Simulation summary

rhombohedral Al$_2$P$_2$Se$_6$ in R3 | r²SCAN+rVV10 | energy above hull: 86 meV/atom | cohesive energy: 3.54 eV/atom | density: 4.30 g/cm³
orthorhombic K$_2$PdO$_2$ (potassium palladium oxide) in Immm | SevenNet-l3i5+D3(BJ) (machine-learned potential) | volume: 16.3 Å³ per atom